| Crystal | Space group | Theory | Result |
|---|---|---|---|
| Pd2YSb | P6_3/mmc | PET-OMat-S (machine-learned potential) | unit cell volume 164.3 Å³; number of formula units Z 2 |
| CuGeTe2 | I-42d | DFT (r2SCAN) | volume of the conventional unit cell 468.3 Å³; number of atoms in the cell 16 |